Computed values

1. monoclinic scandium(III) telluride (P21/m): r2SCAN+rVV10 volume of the unit cell 300.4 Å³, number of formula units Z 2, volume per atom 30.04 Å³
2. monoclinic Y2InSc2N5 (C2/m): HSE06 volume of the unit cell (Z = 2) 257.3 Å³, volume per atom 12.86 Å³
3. ScInGe (Cmcm): SOGGA volume of the unit cell 239.3 Å³, number of formula units Z 4
4. NaCdBi (F-43m): r2SCAN+rVV10 volume of the unit cell 351.7 Å³, number of atoms in the cell 12
5. PdNiSi2 (Pmc21): PBE volume of the unit cell (Z = 2) 109.0 Å³
6. ZrTi3O8 (Cm): MACE-MPA-0+D3(BJ) (machine-learned potential) volume of the unit cell (24 atoms) 309.2 Å³
7. tetragonal Cd5SeTe4 (I-4): r²SCAN volume of the unit cell 677.8 Å³, number of formula units Z 2
8. InAl4BAs6 (Cm): PET-MAD-S 1.6 (machine-learned potential) volume of the unit cell 531.8 Å³, number of atoms in the cell 24
9. cubic AlY3N (Pm-3m): TM volume of the unit cell (5 atoms) 107.2 Å³
10. triclinic Mg2BiLuO6 (P-1): r²SCAN volume of the unit cell (20 atoms) 255.4 Å³
11. Pb2H2O2ClBr (P3m1): MACE-MPA-0 (machine-learned potential) volume of the unit cell 163.2 Å³, number of formula units Z 1
12. orthorhombic CrSrF5 (P212121): r2SCAN+U volume of the unit cell 370.7 Å³, number of formula units Z 4, volume per atom 13.24 Å³